DFT results

Crystal, Space group, Case, Method, Remark, E_surf [J/m²]
rhombohedral Mn3Ge2(10-11) surface, #166, slab thickness = 8.4 Å, r2SCAN, doubtful, 1.19
TiTaAl6, P4/mmm, (101) surface, r2SCAN, -, 1.96
RhPt2Bi4, C2/m, "(001) surface, 12.1 Å film", PBEsol, -, 1.13
hexagonal Ti2CuZn3(21-30) surface, #194, -, r2SCAN, -, 1.83